{"compound": "F6 K2 Rb1 Sb1", "space_group": "R3", "method": "r2SCAN shifted to the HSE06 gap", "refractive index extrapolated to infinite wavelength": 1.51, "ε_inf": 2.28, "real part of the complex refractive index at 589 nm": 1.53, "long-wavelength refractive-index anisotropy": 0.029, "birefringence at 589 nm": 0.032, "reciprocal dispersive power": 42}
{"compound": "Be1 N4 Si2 Zn1", "space_group": "I-4", "system": "Al_Zn center", "method": "r2SCAN with HSE06 band edges", "ε(1+/0) − Ev [eV]": 4.71, "Ec − ε(1+/0) [eV]": 0.07}
{"compound": "Zn(NH3)CO3", "space_group": "Pna2_1", "method": "r2SCAN+rVV10", "percent expansion of the a axis for 1% volume expansion": 0.35, "percent change in lattice parameter b per 1% change in volume": -0.07, "percent expansion of the c axis for 1% volume expansion": 0.73}
{"compound": "Al1 As2 In4 N1 Sb2", "space_group": "Cm", "method": "r2SCAN", "DOS near EF (about ±0.4 eV) [states/eV per atom]": 0.082}
{"compound": "NaBrF2", "space_group": "P63/mmc", "system": "at 16 GPa", "method": "HSE06", "remark": "without LO-TO splitting", "highest phonon wavenumber at q = 0 (without LO–TO splitting) [cm^-1]": 625}
{"compound": "Ru1 Ta3", "space_group": "P4/mmm", "method": "PBEsol", "DOS near EF (about ±0.2 eV) [states/eV per atom]": 0.440, "avg. Fermi velocity vF [10⁵ m/s]": 5.531}
{"compound": "monoclinic Nb2Se(001) on a rhombohedral Al2O3(01-12) substrate", "method": "r2SCAN+rVV10", "shortest distance across the interface [Å]": 2.26, "interface dipole Δ [eV]": 0.0976}
{"compound": "La12 O24 Sn2 Sr1 Tc1", "space_group": "P-1", "method": "r2SCAN", "E_f [eV/atom]": -3.2}